DFT results

1. tetragonal Na3PS4 (space group P-421c): r2SCAN+rVV10 highest phonon at Γ with LO-TO splitting 563 cm⁻¹